compound	theory	remark	dens. [g/cm³]	CN_avg	mean nearest-neighbour bond distance [Å]	formation energy relative to the pure elements [eV atom⁻¹]
amorphous zirconium-tungsten-silicon (57 at.% Zr, 13 at.% W and 30 at.% Si)	r2SCAN	a learned potential made the glass	7.231	11.953	3.019	-0.404